Task: estimate the r²SCAN+U+rVV10 result for cesium cadmium manganese chloride (CsCdMnCl6) [C2, No. 5].
Answer: unit cell volume (Z = 2) 565.6 Å³ and volume per atom 31.42 Å³

Task: estimate the DFT-PBEsol result for Ti5MoC3N3 [P3m1].
Answer: conventional cell volume 115.8 Å³ and number of formula units Z 1

Q: What does HSE06+D3(BJ) give for Mo2O2BrCl7 [P1, No. 1]?
A: The unit cell volume is 282.2 Å³ and the number of atoms in the cell is 12.

Q: What does r²SCANh give for Ba3HfNb4O15 [P4bm]?
A: The unit-cell volume (Z = 2) is 646.3 Å³ and the volume per atom is 14.05 Å³.

Task: estimate the MACE-MPA-0 (machine-learned potential) result for α-quartz SiO2 [P3221].
Answer: unit-cell volume 120.3 Å³, number of atoms in the cell 9 and volume per atom 13.37 Å³

Q: What does DFT-r2SCAN give for rubidium potassium palladium carbide (RbKPdC2) [P3m1, No. 156]?
A: The unit cell volume is 126.2 Å³, the number of atoms in the cell is 5 and the volume per atom is 25.23 Å³.

Task: estimate the DFT-r2SCAN result for Ca2PF [Pmmn].
Answer: unit cell volume 169.3 Å³ and number of formula units Z 2

Q: What does r²SCAN+rVV10 give for barium yttrium gold selenide (BaYAuSe3) [P21/m, No. 11]?
A: The cell volume V is 327.1 Å³, the number of formula units Z is 2 and the volume per atom is 27.26 Å³.

Q: What does SCAN give for Ca4As2HBr [R-3m, No. 166]?
A: The unit cell volume (hexagonal axes, 24 atoms) is 609.2 Å³.

Q: What does MACE-MPA-0 (machine-learned potential) give for VInAs [C2] (remark: doubtful: it relaxed to a cell whose proportions differ from the given one's by over 8%)?
A: The volume of the conventional unit cell (Z = 6) is 339.9 Å³ and the volume per atom is 18.88 Å³.

Q: What does PBE+U give for CuV2S4 [Fd-3m]?
A: The cell volume is 1005 Å³ and the number of formula units Z is 8.

Q: What does PET-OMat-S+D3(BJ) (machine-learned potential) give for Li2HCl [R-3m]?
A: The unit-cell volume (hexagonal axes) is 147.3 Å³ and the number of atoms in the cell is 12.

Task: estimate the DFT-PBE result for cadmium telluride (CdTe).
Answer: unit cell volume 286.9 Å³, number of formula units Z 4 and volume per atom 35.86 Å³

Task: estimate the DFT-r2SCAN result for Ta3Ru8Sn5 intermetallic [P4/mmm, No. 123].
Answer: unit cell volume (Z = 1) 258.7 Å³ and volume per atom 16.17 Å³

Q: What does DFT-r2SCAN give for CsTa13Nb8Si14N42 [P-6]?
A: The cell volume V is 985.9 Å³, the number of formula units Z is 1 and the volume per atom is 12.64 Å³.

Q: What does optB86b-vdW give for lutetium silicide (LuSi) [Cmcm, No. 63]?
A: The unit cell volume is 157.8 Å³ and the number of atoms in the cell is 8.